According to DFT-HSE06, B on C's site next to F on C's site in 4H-SiC [P63mc] has an E(2+/0) - E_VBM of 1.46 eV and an E_CBM - E(2+/0) of 1.68 eV.